CsI₃ (Pnma)
functional: GGA-PBE
volume of the unit cell (Z = 4): 854.7 Å³

ScPtC2 (P4/nmm)
functional: r2SCAN+rVV10
volume of the conventional unit cell (Z = 2): 98.41 Å³

LiScCuGa (F4̄3m)
functional: r²SCAN
unit cell volume: 233.3 Å³
number of formula units Z: 4
volume per atom: 14.58 Å³

La₂YIn₃S₆ (C2/m)
functional: GGA-PBEsol
cell volume V (24 atoms): 637.3 Å³

BaIr2In8 (C2/m)
functional: r²SCAN
volume of the conventional unit cell (Z = 2): 554.4 Å³
volume per atom: 25.20 Å³

Si₃Te₂Se (P3̄m1)
functional: r2SCAN+rVV10
conventional cell volume (6 atoms): 135.3 Å³

Mg₆SeSTe₄ (C222)
functional: PBE+D3(BJ)
unit cell volume (24 atoms): 725.3 Å³

TiGeO4 (P-421m)
functional: GGA-PBE
unit cell volume: 122.8 Å³
number of atoms in the cell: 12